Calculated properties

Within r2SCAN, a neutral N interstitial in ScTaFe4 (space group F-43m) (24-atom cell) is found to have a near-Fermi-level density of states (DOS, window half-width ≈ 0.4 eV) of 0.572 states/eV per atom, a spin polarisation in the vicinity of the Fermi level of -3.31 %, a net magnetic moment of the simulation cell (spin only) of 28.96 μB and a highest spin moment of any atom of 2.527 μB.